{"compound": "Hf₃RuPd₂(1 1 0) slab", "space_group": "No. 123", "system": "slab thickness = 9.0 Å", "method": "HSE06", "calculated band gap [eV]": 0.00}
{"compound": "CdZnSe2", "space_group": "I-42d", "system": "Se vacancy", "method": "HSE06", "remark": "further charges may be stable", "transition level above valence band (+2/0) [eV]": 1.12, "transition level below conduction band (+2/0) [eV]": 0.78}
{"compound": "TiCu₂P", "space_group": "No. 141", "method": "r2SCAN", "bulk modulus [GPa]": 168}
{"compound": "Li₂Ni₅Si", "space_group": "No. 123", "method": "r2SCAN", "shear modulus [GPa]": 52, "Young's modulus [GPa]": 132}